Within PBEsol+SOC, Na2MnSnCl6 (R3) is found to have a maximum local spin moment of 4.427 μB and a magnitude of the largest atomic orbital magnetic moment of 0.004 μB.

Within r2SCAN meta-GGA, Cu₂GeMnS₂Te₂ (C2) is found to have a maximum local spin moment of 4.328 μB.

A 2D sheet of F₈MgNi₃ (R3̄m) (1-layer slab) was studied in r2SCAN+rVV10, where its maximum local spin moment equals 1.748 μB.

Within HSE06 hybrid DFT, Na2TiCrS4 (P2/m) (on the lattice of Na2TiCrSe4) is found to have a maximum local spin moment of 3.156 μB.

Within HSE03, S₂SeSnTeV (Cm) (at the lattice parameters of NbSnTeS₂Se) is found to have a maximum local spin moment of 1.570 μB.

F₂NpO₂ (R3̄m) (uniaxially strained by +3% along [112̄0]) was studied in LDA+U, where its maximum local spin moment equals 1.121 μB.

Within DD-r2SCANH, Br₆Ni₂Pb (P3̄1m) is found to have a maximum local spin moment of 1.641 μB.

Within HISS, the Cu3Au-type MnPd₃(111) surface (film thickness 4.4 Å) is found to have a maximum local spin moment of 4.562 μB.